Simulation summary

Within r²SCAN, the (001) facet of orthorhombic ZnSeO3 (space group Pbca) (O termination above Zn) is found to have a surface energy of 0.44 J/m^2.
The (100) facet of orthorhombic CuZn2Al (space group Pmmn) (slab thickness = 4.3 Å) was studied in r²SCAN, where its surface energy equals 0.89 J/m^2.
Within r2SCAN+rVV10, the (110) facet of tetragonal Zn3BeSe4 (space group I-42m) is found to have a surface energy of 0.59 J/m^2.
The (101) surface of SmCu2Ge2 (space group I4/mmm) (ending in half a plane of Sm over Cu) was studied in r²SCAN, where its surface energy equals 1.43 J/m^2.
Within r²SCAN, the (100) surface of Sc6Rh2Sn (space group Immm) is found to have a surface energy of 1.24 J/m^2.
The (100) surface of Sc2SbSe (space group Pnma) (10.2 Å film) was studied in SevenNet-0 (machine-learned potential), where its surface energy equals 0.99 J/m^2.
The (010) surface of RuIrO4 (space group Cmmm) (ending in O over RuIrO2) was studied in r²SCAN, where its surface energy equals 1.57 J/m^2.
The (10-11) facet of hexagonal NbS (space group P-6m2) was studied in r²SCAN, where its surface energy equals 1.14 J/m^2.